First-principles data

Ba2Pd6SiAs [#166]
functional: DFT-r2SCAN
heat of formation: -0.74 eV per atom

Ti2SiN [R-3m]
functional: r²SCAN-L
heat of formation: -1.13 eV per atom